Simulation summary

[r2SCAN+rVV10] non-crystalline Zr0.62Ta0.24Hf0.14O2.12 (remark: a learned potential made the glass; this method failed its lab check; its conductivities tend to be low): Allen-Feldman thermal conductivity at 300 K = 0.927 W/(m K), thermal diffusivity at 300 K = 0.371 mm²/s
[r2SCAN+rVV10] non-crystalline In0.18Te0.7Se0.12 (remark: a learned potential made the glass; this method failed its lab check; its conductivities tend to be low): Allen-Feldman thermal conductivity at 300 K = 0.142 W/(m K), thermal diffusivity at 300 K = 0.121 mm²/s
[r2SCAN+rVV10] amorphous As45Ge20Se35 (remark: a learned potential made the glass; this method failed its lab check; its conductivities tend to be low): Allen-Feldman thermal conductivity at 300 K = 0.171 W/(m K), thermal diffusivity at 300 K = 0.119 mm²/s
[r2SCAN+rVV10] non-crystalline B–C (80 at.% B and 20 at.% C, ρ = 1.972 g/cm³) (remark: a learned potential made the glass; this method failed its lab check; its conductivities tend to be low): Allen-Feldman thermal conductivity at 300 K = 1.36 W/(m K), thermal diffusivity at 300 K = 0.607 mm²/s
[r2SCAN+rVV10] non-crystalline Nb0.44Ti0.38W0.11Si0.07O2.33 (remark: a learned potential made the glass; this method failed its lab check; its conductivities tend to be low): Allen-Feldman thermal conductivity at 300 K = 0.769 W/(m K), thermal diffusivity at 300 K = 0.355 mm²/s
[r2SCAN+rVV10] amorphous Zr64Lu18La13Hf5 oxide (remark: a learned potential made the glass; this method failed its lab check; its conductivities tend to be low): Allen-Feldman thermal conductivity at 300 K = 0.858 W/(m K), thermal diffusivity at 300 K = 0.358 mm²/s
[r2SCAN+rVV10] non-crystalline Sn0.51In0.49O1.75 (remark: a learned potential made the glass; this method failed its lab check; its conductivities tend to be low): Allen-Feldman thermal conductivity at 300 K = 0.795 W/(m K), thermal diffusivity at 300 K = 0.324 mm²/s
[r2SCAN+rVV10] non-crystalline Ag0.06Te0.87Se0.07 (remark: a learned potential made the glass; this method failed its lab check; its conductivities tend to be low): Allen-Feldman thermal conductivity at 300 K = 0.154 W/(m K), thermal diffusivity at 300 K = 0.131 mm²/s
[r2SCAN+rVV10] non-crystalline Ge0.36As0.3Te0.34 (remark: a learned potential made the glass; this method failed its lab check; its conductivities tend to be low): Allen-Feldman thermal conductivity at 300 K = 0.162 W/(m K), thermal diffusivity at 300 K = 0.118 mm²/s
[r2SCAN+rVV10] amorphous Ge20Te74Se6 (remark: a learned potential made the glass; this method failed its lab check; its conductivities tend to be low): Allen-Feldman thermal conductivity at 300 K = 0.123 W/(m K), thermal diffusivity at 300 K = 0.109 mm²/s
[r2SCAN+rVV10] non-crystalline Sn0.75Al0.17In0.08O1.875 (remark: a learned potential made the glass; this method failed its lab check; its conductivities tend to be low): Allen-Feldman thermal conductivity at 300 K = 0.797 W/(m K), thermal diffusivity at 300 K = 0.326 mm²/s
[r2SCAN+rVV10] non-crystalline Si0.55La0.3Ti0.1B0.05O1.825 (remark: a learned potential made the glass; this method failed its lab check; its conductivities tend to be low): Allen-Feldman thermal conductivity at 300 K = 0.653 W/(m K), thermal diffusivity at 300 K = 0.333 mm²/s
[r2SCAN+rVV10] non-crystalline Al0.69Zr0.16Ti0.1Hf0.05O1.655 (remark: a learned potential made the glass; this method failed its lab check; its conductivities tend to be low): Allen-Feldman thermal conductivity at 300 K = 1.22 W/(m K), thermal diffusivity at 300 K = 0.481 mm²/s
[r2SCAN+rVV10] non-crystalline Ge0.43Te0.17S0.4 (remark: a learned potential made the glass; this method failed its lab check; its conductivities tend to be low): Allen-Feldman thermal conductivity at 300 K = 0.185 W/(m K), thermal diffusivity at 300 K = 0.131 mm²/s
[r2SCAN+rVV10] non-crystalline Ag0.17Se0.83 (remark: a learned potential made the glass; this method failed its lab check; its conductivities tend to be low): Allen-Feldman thermal conductivity at 300 K = 0.169 W/(m K), thermal diffusivity at 300 K = 0.112 mm²/s
[r2SCAN+rVV10] amorphous In55Zn39Ga6 oxide (remark: a learned potential made the glass; this method failed its lab check; its conductivities tend to be low): Allen-Feldman thermal conductivity at 300 K = 0.770 W/(m K), thermal diffusivity at 300 K = 0.302 mm²/s